Simulation summary

Within PBEsol+U+V, Li4FeCr3O8 [#115] (element: Cr) is found to have a mean linear-response U of 6.22 eV, a linear-response inter-site V averaged over the ligands of 1.04 eV and a d-state share of the valence band edge calculated with PBEsol+U+V of 16 %.

Within PBEsol+U+V, KCuVF7 [#15] (element: Cu) is found to have a mean linear-response U of 8.91 eV, a linear-response inter-site V averaged over the ligands of 1.09 eV and a d-state share of the valence band edge calculated with PBEsol+U+V of 53 %.

Mn2InO4 [Imma] (element: Mn) was studied in PBEsol+U+V, where its mean linear-response U equals 7.07 eV, its linear-response inter-site V averaged over the ligands equals 1.00 eV and its d-state share of the valence band edge calculated with PBEsol+U+V equals 19 %.

Within PBEsol+U+V, YFe2AsF4 [#12] (element: Fe) is found to have a mean linear-response U of 6.36 eV, a linear-response inter-site V averaged over the ligands of 0.66 eV and a d-state share of the valence band edge calculated with PBEsol+U+V of 42 %.